DFT-r2SCAN gives PbFCl-type CaHCl a S_vib(50 K) of 4.5 J/(mol K), a S_vib(100 K) of 19.5 J/(mol K), a S_vib(200 K) of 46.5 J/(mol K), a S_vib(298 K) of 66.0 J/(mol K), a S_vib(600 K) of 107.7 J/(mol K) and a S_vib(1000 K) of 142.8 J/(mol K).

DFT-r2SCAN gives FeNi12Ga3 (P4/mmm) a ΔE_hull of 0.0 meV atom⁻¹, a cohesive energy of 4.56 eV atom⁻¹, an electronic density of states at the Fermi level N(EF) of 0.49 per eV per atom, an unrenormalised electronic heat capacity coefficient of 18.4 mJ/(mol K²) and a density of 9.13 g cm⁻³.

r²SCAN+U predicts that Ba3Co10O17 (barium cobalt oxide) (R-3m) has a CV,m at 50 K of 78 J/(mol K), a CV,m at 100 K of 222 J/(mol K), a CV,m at 200 K of 456 J/(mol K), a CV,m at 298 K of 579 J/(mol K), a CV,m at 600 K of 699 J/(mol K) and a CV,m at 1000 K of 729 J/(mol K).

In the lab, Ni2SiO4 (Pnma) shows a standard entropy of 128.1 J/(mol K) (olivine, 298 K). r²SCAN+U predicts that Ni2SiO4 (Pnma) has a S_vib(50 K) of 3.5 J/(mol K), a S_vib(100 K) of 19.6 J/(mol K), a S_vib(200 K) of 65.8 J/(mol K), a S_vib(298 K) of 108.5 J/(mol K), a S_vib(600 K) of 207.2 J/(mol K) and a S_vib(1000 K) of 290.5 J/(mol K).

PBEsol+DMFT gives ordered Hf0.5Ti0.5SeTe (P2/m) (uniaxially strained by -1% along [010]) a Sommerfeld coefficient γ of 1.842 mJ/(mol K²).

DFT-r2SCAN gives schafarzikite-type MgSb2O4 a S_vib(50 K) of 15.4 J/(mol K), a S_vib(100 K) of 45.5 J/(mol K), a S_vib(200 K) of 103.6 J/(mol K), a S_vib(298 K) of 153.3 J/(mol K), a S_vib(600 K) of 259.0 J/(mol K) and a S_vib(1000 K) of 344.4 J/(mol K).

r²SCAN+rVV10 gives AuZnBi intermetallic (R-3m) a ΔE_hull of 110 meV atom⁻¹, a cohesive energy of 2.72 eV atom⁻¹, an electronic density of states at the Fermi level N(EF) of 0.41 per eV per atom, an unrenormalised electronic heat capacity coefficient of 2.88 mJ/(mol K²), a density of 11.37 g cm⁻³ and an E_form (SOC) of -0.053 eV atom⁻¹.

DFT-r2SCAN gives TaFeNiRh intermetallic (Pmmm) a ΔE_hull of 42 meV atom⁻¹, a cohesive energy of 6.00 eV atom⁻¹, an electronic density of states at the Fermi level N(EF) of 0.34 per eV per atom, an unrenormalised electronic heat capacity coefficient of 3.16 mJ/(mol K²), a density of 12.54 g cm⁻³ and an E_form (SOC) of -0.324 eV atom⁻¹.

DFT-r2SCAN predicts that HfAu4Zn3 intermetallic (P4/mmm) has a ΔE_hull of 51 meV atom⁻¹, a cohesive energy of 3.36 eV atom⁻¹, an electronic density of states at the Fermi level N(EF) of 0.37 per eV per atom, an unrenormalised electronic heat capacity coefficient of 7.04 mJ/(mol K²), a density of 14.46 g cm⁻³ and an E_form (SOC) of -0.319 eV atom⁻¹.

DFT-r2SCAN predicts that Sr2AgCuO4 (strontium silver copper oxide) (P4/mmm) has a S_vib(50 K) of 16.0 J/(mol K), a S_vib(100 K) of 60.0 J/(mol K), a S_vib(200 K) of 145.6 J/(mol K), a S_vib(298 K) of 211.2 J/(mol K), a S_vib(600 K) of 340.8 J/(mol K) and a S_vib(1000 K) of 440.0 J/(mol K).

DFT-r2SCAN predicts that CaSi2 (P4332) has a lowest zone-centre optic mode frequency (negative when imaginary) of 74.18 cm-1, a mean coefficient of linear thermal expansion at room temperature of 11.24 10⁻⁶/K, a heat-capacity-weighted average of the mode Grüneisen parameters at room temperature of 1.349, a heat capacity at constant pressure (300 K) of 67.32 J/(mol K) and an entropy at 298.15 K of 83.64 J/(mol K).

PET-OMAD-S (machine-learned potential) gives Ru2IrAg intermetallic (Pmmm) a lowest zone-centre optic mode frequency (negative when imaginary) of 117.6 cm-1, a mean coefficient of linear thermal expansion at room temperature of 9.655 10⁻⁶/K, a heat-capacity-weighted average of the mode Grüneisen parameters at room temperature of 2.303, a heat capacity at constant pressure (300 K) of 96.44 J/(mol K) and an entropy at 298.15 K of 132.40 J/(mol K).

DFT-r2SCAN predicts that Pd7AgSe2 (palladium silver selenide) (I4/mmm) has a ΔE_hull of 62 meV atom⁻¹, a cohesive energy of 3.79 eV atom⁻¹, an electronic density of states at the Fermi level N(EF) of 0.68 per eV per atom, an unrenormalised electronic heat capacity coefficient of 16.0 mJ/(mol K²) and a density of 10.04 g cm⁻³.

DFT-r2SCAN predicts that Sc12Ni6Ga intermetallic (Im-3) has a ΔE_hull of 23 meV atom⁻¹, a cohesive energy of 4.54 eV atom⁻¹, an electronic density of states at the Fermi level N(EF) of 0.88 per eV per atom, an unrenormalised electronic heat capacity coefficient of 39.3 mJ/(mol K²) and a density of 4.45 g cm⁻³.

PET-MAD, harmonic, on a structure that the potential relaxed and DFT didn't gives LaNiB (lanthanum nickel boride) (Cmce) an upper-to-lower edge frequency ratio of the lowest phonon band gap (machine-learning potential, 1 if no gap) of 1.08, a zero-point vibrational energy (ZPVE) from a machine-learning interatomic potential of 44.1 meV atom⁻¹ and a MLIP vibrational entropy S_vib at 298 K of 91.8 J/(mol K).

PBEsol+DMFT predicts that CaNbP (P4/nmm) has a Sommerfeld coefficient γ of 7.173 mJ/(mol K²).

PBEsol+DMFT gives NbCo2Zn intermetallic (Fm-3m) a Sommerfeld coefficient γ of 17.236 mJ/(mol K²).

r²SCAN+rVV10, harmonic, at constant volume gives ThSnN (P4/nmm) a r2SCAN harmonic phonon heat capacity at 298 K of 65.4 J/(mol K).

PBEsol+DMFT predicts that FeAlSn intermetallic (I4mm) (ε_biax = +1.5% in the (001) plane) has a Sommerfeld coefficient γ of 36.06 mJ/(mol K²).

PBEsol+DMFT predicts that BaRhIrSi2 (barium rhodium iridium silicide) (I-4m2) has a Sommerfeld coefficient γ of 2.790 mJ/(mol K²).

r²SCAN+rVV10 gives NiTeSe4 (C2/m) a ΔE_hull of 109 meV atom⁻¹, a cohesive energy of 3.11 eV atom⁻¹, an electronic density of states at the Fermi level N(EF) of 0.45 per eV per atom, an unrenormalised electronic heat capacity coefficient of 6.36 mJ/(mol K²), a density of 6.12 g cm⁻³ and an E_form (SOC) of -0.067 eV atom⁻¹.

PET-OMAD-S (machine-learned potential) predicts that CuAu-ordered GaAs0.5Sb0.5 (P-4m2) has an entropy at 298.15 K of 72.48 J/(mol K).

DFT-r2SCAN predicts that ScTiCu intermetallic (P4/nmm) has a ΔE_hull of 82 meV atom⁻¹, a cohesive energy of 4.30 eV atom⁻¹, an electronic density of states at the Fermi level N(EF) of 1.16 per eV per atom, an unrenormalised electronic heat capacity coefficient of 8.22 mJ/(mol K²) and a density of 4.99 g cm⁻³.

r²SCAN+rVV10 gives Mg2In4Bi3 intermetallic (P-1) a ΔE_hull of 102 meV atom⁻¹, a cohesive energy of 2.46 eV atom⁻¹, an electronic density of states at the Fermi level N(EF) of 0.39 per eV per atom, an unrenormalised electronic heat capacity coefficient of 8.37 mJ/(mol K²), a density of 7.54 g cm⁻³ and an E_form (SOC) of -0.025 eV atom⁻¹.

DFT-r2SCAN gives CdBeSe2 (cadmium beryllium selenide) (Pna21) a S_vib(50 K) of 18.0 J/(mol K), a S_vib(100 K) of 47.6 J/(mol K), a S_vib(200 K) of 94.8 J/(mol K), a S_vib(298 K) of 128.8 J/(mol K), a S_vib(600 K) of 194.0 J/(mol K) and a S_vib(1000 K) of 244.0 J/(mol K).

DFT-r2SCAN predicts that Ba3Zn2Ge4 (barium zinc germanide) (C2/m) has a ΔE_hull of 0.0 meV atom⁻¹, a cohesive energy of 3.35 eV atom⁻¹, an electronic density of states at the Fermi level N(EF) of 0.22 per eV per atom, an unrenormalised electronic heat capacity coefficient of 4.77 mJ/(mol K²) and a density of 5.60 g cm⁻³.

PBEsol+DMFT predicts that the (100) surface of VNi2Ga (I4/mmm) (3.9 Å film) has a Sommerfeld coefficient γ of 6.188 mJ/(mol K²).

DFT-r2SCAN gives YCuW2O8 (yttrium copper tungsten oxide) (P2/c) a S_vib(50 K) of 26 J/(mol K), a S_vib(100 K) of 78 J/(mol K), a S_vib(200 K) of 178 J/(mol K), a S_vib(298 K) of 260 J/(mol K), a S_vib(600 K) of 438 J/(mol K) and a S_vib(1000 K) of 582 J/(mol K).

PBEsol+DMFT predicts that Ti2V6C4AsP3 (Cm) has a Sommerfeld coefficient γ of 16.48 mJ/(mol K²).

DFT-r2SCAN gives ordered TiFeCuGa0.5Al0.5 (P-4m2) a ΔE_hull of 60 meV atom⁻¹, a cohesive energy of 4.37 eV atom⁻¹, an electronic density of states at the Fermi level N(EF) of 0.59 per eV per atom, an unrenormalised electronic heat capacity coefficient of 5.60 mJ/(mol K²) and a density of 6.81 g cm⁻³.

PBEsol+DMFT gives FeGa2Si (P63/mmc) a Sommerfeld coefficient γ of 4.868 mJ/(mol K²).

DFT-r2SCAN gives Y5Ir2Pd (I4/mcm) a ΔE_hull of 34 meV atom⁻¹, a cohesive energy of 5.64 eV atom⁻¹, an electronic density of states at the Fermi level N(EF) of 0.88 per eV per atom, an unrenormalised electronic heat capacity coefficient of 16.56 mJ/(mol K²), a density of 8.01 g cm⁻³ and an E_form (SOC) of -0.760 eV atom⁻¹.